Task: estimate the DFT-r2SCAN result for Mg9PdSi10P20 in I-4.
Answer: net moment 0.00 μB/formula unit

Q: What does DFT-r2SCAN give for ScMn2C2 (scandium manganese carbide) in Fddd?
A: The net magnetic moment is 2.49 μB/formula unit.

Task: estimate the DFT-PBE result for Pu2MgRu intermetallic in I4/mmm.
Answer: total spin moment 0.00 μB/formula unit

Q: What does DFT-PBEsol give for TiCrTa2O8 in Imm2 (remark: another spin order may be lower)?
A: The magnetic moment per formula unit is 3.49 μB.

Q: What does DFT-r2SCAN give for LiTaMoO6 (lithium tantalum molybdenum oxide) in Pbcn?
A: The magnetic moment per formula unit is 0.00 μB.

Task: estimate the DFT-PBE result for Eu4MnS5 (europium manganese sulfide) in I4.
Answer: magnetic moment per formula unit 23.0 μB

Q: What does DFT-r2SCAN give for SrAlSbTe4 in P-1?
A: The magnetic moment per formula unit is 0.00 μB.

Q: What does DFT (LDA) give for CrIn2TiO6 (chromium indium titanium oxide) in P-6m2 (remark: another spin order may be lower)?
A: The total magnetic moment is 2.98 μB/formula unit.

Task: estimate the r2SCAN+U result for Mg9V10O24 (magnesium vanadium oxide) in P-1.
Answer: total magnetic moment per formula unit 0.00 μB

Task: estimate the DFT-r2SCAN result for TiSnO4 in Cmmm.
Answer: total magnetic moment 0.00 μB/formula unit

Q: What does DFT-PBEsol give for Ir2Co8NiPt intermetallic in C2 (remark: another spin order may be lower)?
A: The magnetic moment per formula unit is 14.21 μB.

Q: What does r2SCAN+rVV10 give for melanothallite (Cu2OCl2)?
A: The total magnetic moment is 0.00 μB per formula unit.